| Formula | Space group | System | Theory | Remark | Result |
|---|---|---|---|---|---|
| strontium actinium protactinium oxide Sr2AcPaO6 | P21/c | - | r²SCAN | - | mean electron effective mass 31.00 m_e |
| magnesium vanadium selenide MgV2Se3 | P-6m2 | - | r²SCAN+rVV10 | - | largest atomic moment 2.41 μB; magnetisation 0.00 T; lead of parallel spins over the best other order -202 meV per magnetic atom |
| magnesium cadmium beryllium telluride MgCd2Be2Te5 | I-4m2 | [001]–[110] shear strain: +1.12% | r²SCAN | without LO-TO splitting | highest zone-center phonon frequency 458 cm-1 |
| magnesium rhodium silicide Mg2Rh2Si | P4/mbm | - | r²SCAN | - | formation energy -0.69 eV/atom |